{"formula": "rhombohedral Bi₂SSe₂", "sg": "#166", "xc": "r2SCAN+rVV10", "pressure derivative of the highest mode frequency [cm-1/GPa]": 0.8, "−∂ln ν/∂ln V for the topmost phonon mode": 0.12, "lowest mode gamma of vibrations at 50 cm-1 or higher": 0.12, "elastic bulk modulus [GPa]": 31}
{"formula": "C15 HfNi₂", "sg": "#227", "xc": "DFT (r2SCAN)", "pressure derivative of the highest mode frequency [cm-1/GPa]": 3.8, "−∂ln ν/∂ln V for the topmost phonon mode": 2.07, "lowest mode gamma of vibrations at 50 cm-1 or higher": 1.2, "elastic bulk modulus [GPa]": 194}
{"formula": "monoclinic F₅Li₂Mn", "sg": "#15", "xc": "r2SCAN+U", "pressure derivative of the highest mode frequency [cm-1/GPa]": 6.6, "−∂ln ν/∂ln V for the topmost phonon mode": 0.60, "lowest mode gamma of vibrations at 50 cm-1 or higher": 0.08, "elastic bulk modulus [GPa]": 55}
{"formula": "tetragonal Al₈Fe₄Sc", "sg": "#139", "xc": "DFT (r2SCAN)", "pressure derivative of the highest mode frequency [cm-1/GPa]": 5.3, "−∂ln ν/∂ln V for the topmost phonon mode": 1.56, "lowest mode gamma of vibrations at 50 cm-1 or higher": 0.89, "elastic bulk modulus [GPa]": 121}
{"formula": "trigonal GeNa₂O₆Te", "sg": "#163", "xc": "DFT (r2SCAN)", "pressure derivative of the highest mode frequency [cm-1/GPa]": 5.3, "−∂ln ν/∂ln V for the topmost phonon mode": 0.62, "lowest mode gamma of vibrations at 50 cm-1 or higher": 0.51, "elastic bulk modulus [GPa]": 85}
{"formula": "Sc2In", "sg": "P63/mmc", "xc": "DFT (r2SCAN)", "remark": "In frozen waves, with the same functional and other k-points, the mode nearest to the one at 104 cm⁻¹ lies at 90, so that frequency is doubtful", "pressure derivative of the highest mode frequency [cm-1/GPa]": 4.7, "−∂ln ν/∂ln V for the topmost phonon mode": 1.42, "lowest mode gamma of vibrations at 50 cm-1 or higher": 0.3, "elastic bulk modulus [GPa]": 71}